Simulation summary

* LaCrSb3 [Pbcm], (100) surface, ending in 1.5 Sb (out of 2 Sb) over La and, on the other side, ending in 0.5 Sb (out of 2 Sb) over La: r2SCAN+rVV10 mean surface energy 1.03 J/m², mean tensile surface stress averaged over directions 0.3 N/m